ScCsBr4 [C2/c, No. 15] / r²SCAN+rVV10 / unit-cell volume (Z = 4): 869.5 Å³ / volume per atom: 36.23 Å³
K2Se2 [P-62m, No. 189] / r²SCAN+rVV10 / cell volume (Z = 3): 406.0 Å³
Mn2V6Ti [C2/m, No. 12] / HSE06 / unit cell volume: 228.2 Å³ / number of formula units Z: 2
PbCdGeO4 [Pmc2_1, No. 26] / r²SCAN / volume of the unit cell: 195.6 Å³ / number of formula units Z: 2
In6AuCs3 [Pm-3m, No. 221] / r²SCAN / cell volume V: 388.8 Å³ / number of formula units Z: 1 / volume per atom: 38.88 Å³
KAmHfZrO6 [Cm] / r²SCAN / conventional cell volume: 281.6 Å³ / number of formula units Z: 2 / volume per atom: 14.08 Å³
ZnGeO3 [Amm2, No. 38] / rigid-ion Morse (force field) / unit cell volume: 139.8 Å³ / number of atoms in the cell: 10 / volume per atom: 13.98 Å³
AgAl [C2/m, No. 12] / PET-OMat-S (machine-learned potential) / conventional cell volume (20 atoms): 357.0 Å³ / volume per atom: 17.85 Å³
hcp Ru [P63/mmc] / GFN1-xTB (tight binding) / conventional cell volume: 28.12 Å³ / number of atoms in the cell: 2 / volume per atom: 14.06 Å³
NiSrGe2 [Cmcm, No. 63] / PET-OMat-S (machine-learned potential) / unit cell volume (Z = 4): 322.7 Å³ / volume per atom: 20.17 Å³
ThTe2 [P4/nmm, No. 129] / r²SCAN+rVV10 / unit cell volume (6 atoms): 193.7 Å³
In2SrP2 [R-3m, No. 166] / PBEsol / volume of the unit cell (hexagonal axes): 385.9 Å³ / number of atoms in the cell: 15